First-principles data

Mn5CrO8 (No. 12) (temperature: 300, mass of: O, mass: 55.0) was studied in Boltzmann equation in r²SCAN, with O's mass set to 55, where its mean relative phonon linewidth at 300 K (BTE, r2SCAN, one element's mass changed) equals 1.25 %, its coherence fraction κC/(κP + κC) at 300 K from r2SCAN BTE calculations with one element's mass modified equals 4.58 %, its four-phonon scattering fraction for heat-carrying modes at 300 K from the Boltzmann transport equation with r2SCAN and an altered atomic mass for one element equals 5.5 % and its mean free path Λ50 at which the normalized cumulative κ_lat reaches 0.5 (r²SCAN BTE, one element's mass modified, T = 300 K) equals 37.1 nm.